Simulation summary

Compound & Space group & System & Functional & Remark & Result \\
\hline
Na3Ca3AlSb4 & P63mc & (10-10) surface & HSE06, as a correction to r2SCAN+rVV10 & - & surface ionisation energy by HSE06 2.72 eV; surface electron affinity by HSE06 1.87 eV \\
Zn₄Ga₇O₄N₇HF & No. 6 & (100) face & HSE06, as a correction to r2SCAN+rVV10 & - & surface ionisation energy by HSE06 8.69 eV; surface electron affinity by HSE06 at the most stable face 6.39 eV \\
CaLaNiTaO6 & P21 & (102) surface, against: GaAs & HSE06, as a correction to r2SCAN+U & about 1.3 eV more on a face of like energy & surface ionisation energy by HSE06 5.89 eV; surface electron affinity by HSE06 0.60 eV \\
Cu3TaSe2S2 & Cmm2 & (110) surface, atoms: as cut & HSE06, as a correction to r2SCAN+rVV10 & - & surface ionisation energy by HSE06 4.82 eV; surface electron affinity by HSE06 2.25 eV \\